Computed values

[MACE-MPA-0 (machine-learned potential)] CoPd2Ni3 (#5): unit cell volume = 151.5 Å³, number of formula units Z = 2, volume per atom = 12.62 Å³
[DFT-HSE06] BaP4 (P21/c): unit cell volume (10 atoms) = 277.1 Å³
[DFT-PBE] Li3Mn14Ag (#8): unit cell volume = 457.9 Å³, number of atoms in the cell = 36
[DFT-PBE] CdGeN2 (#160): unit cell volume (hexagonal axes, Z = 3) = 172.1 Å³